IrPtZn5 (P4/mmm) / r2SCAN / 400–700 nm absorption cross section per volume of a sphere in water in the small-particle limit: 20 μm²/μm³ / 700–1350 nm absorption cross section per volume of a sphere in water in the small-particle limit: 4.1 μm²/μm³
Sc2Ir5AlSi2 (P4/mbm) / r2SCAN / 400–700 nm absorption cross section per volume of a sphere in water in the small-particle limit: 16 μm²/μm³ / 700–1350 nm absorption cross section per volume of a sphere in water in the small-particle limit: 2.9 μm²/μm³
Zn4Ga5Al2 (Immm) / r2SCAN / 400–700 nm absorption cross section per volume of a sphere in water in the small-particle limit: 3.6 μm²/μm³ / 700–1350 nm absorption cross section per volume of a sphere in water in the small-particle limit: 1.2 μm²/μm³
BaBi2As2 (R-3m) / r²SCAN+rVV10 / 400–700 nm absorption cross section per volume of a sphere in water in the small-particle limit: 12 μm²/μm³ / 700–1350 nm absorption cross section per volume of a sphere in water in the small-particle limit: 7.0 μm²/μm³
NiSn4 (P4/mmm) / r2SCAN / 400–700 nm absorption cross section per volume of a sphere in water in the small-particle limit: 11 μm²/μm³ / 700–1350 nm absorption cross section per volume of a sphere in water in the small-particle limit: 3.1 μm²/μm³
Ca5ScZn6 (Cmmm) / r2SCAN / 400–700 nm absorption cross section per volume of a sphere in water in the small-particle limit: 27 μm²/μm³ / 700–1350 nm absorption cross section per volume of a sphere in water in the small-particle limit: 7.8 μm²/μm³
MgGaN (P4/nmm) / r2SCAN / 400–700 nm absorption cross section per volume of a sphere in water in the small-particle limit: 39 μm²/μm³ / 700–1350 nm absorption cross section per volume of a sphere in water in the small-particle limit: 1.0 μm²/μm³
BaYAu2 (P4/mmm) / r2SCAN / 400–700 nm absorption cross section per volume of a sphere in water in the small-particle limit: 25 μm²/μm³ / 700–1350 nm absorption cross section per volume of a sphere in water in the small-particle limit: 9.4 μm²/μm³